At the r²SCAN level, Mn6S4SeTe [No. 8] (remark: not the ground state) shows a volume of the conventional unit cell of 587.8 Å³ and a number of atoms in the cell of 24.